Simulation summary

PBEsol run on In2Pb3O5Se (P4/mmm) finished: unit cell volume (Z = 1) = 187.2 Å³, volume per atom = 17.02 Å³
r2SCAN run on TaHfN2 (Pbcm) finished: unit cell volume = 177.1 Å³, number of formula units Z = 4
r2SCAN run on Ru3RhAl4 (P4/mmm) finished: unit cell volume (8 atoms) = 105.9 Å³
MACE-MPA-0 (machine-learned potential) run on Ag6AlPb (Pmm2) finished: unit cell volume = 151.9 Å³, number of atoms in the cell = 8, volume per atom = 18.99 Å³
PBE run on Ru6PbGe (P-6m2) finished: unit cell volume (Z = 1) = 121.0 Å³
AM05 run on NbRb2Cl6 (Fm-3m) finished: unit cell volume (36 atoms) = 1044 Å³
r2SCAN+rVV10 run on ZnTlAlS3Te (P1) finished: unit cell volume (Z = 1) = 174.4 Å³
r2SCAN+rVV10 run on Tl3IBr2 (P4/mmm) finished: unit cell volume = 196.0 Å³, number of atoms in the cell = 6